DFT results

r2SCAN meta-GGA predicts that LaHS$_2$ [P2$_1$/m] has a lowest zone-center optical phonon frequency (negative if imaginary) of 71.04 1/cm, an average ε$_∞$ of 5.026 and a zero-frequency electronic refractive index (directional average) of 2.242.
r2SCAN meta-GGA predicts that MnGaGe [P4/nmm] (-0.8% uniaxial strain along [100]) has a lowest zone-center optical phonon frequency (negative if imaginary) of 91.07 1/cm.